First-principles data

When IrNi4Ag3 in P3m1 is calculated with PBEsol+DMFT, the γ_el is 77.576 mJ/(mol K²).
When tetragonal PdNb8 in I4/mmm is calculated with DFT (r2SCAN), the energy above the convex hull is 7 meV per atom, the crystal binding energy relative to isolated atoms is 6.26 eV per atom, the density of states at the Fermi level is 0.83 per eV per atom, the band value of the electronic specific heat coefficient is 17.55 mJ/(mol K²) and the calculated density is 8.88 g cm⁻³.
We ran DFT (r2SCAN) on tetragonal Al2AuCo in P4/mmm and found that its energy above the convex hull is 60 meV per atom, its crystal binding energy relative to isolated atoms is 4.25 eV per atom, its density of states at the Fermi level is 0.17 per eV per atom, its band value of the electronic specific heat coefficient is 1.64 mJ/(mol K²), its calculated density is 9.37 g cm⁻³ and its energy of formation including the spin-orbit interaction is -0.427 eV per atom.
When Er3Ir4Ge13 in Pm-3n is calculated with DFT (r2SCAN), the energy above the convex hull is 63 meV per atom, the density of states at the Fermi level is 0.33 per eV per atom, the band value of the electronic specific heat coefficient is 15.6 mJ/(mol K²) and the calculated density is 10.26 g cm⁻³.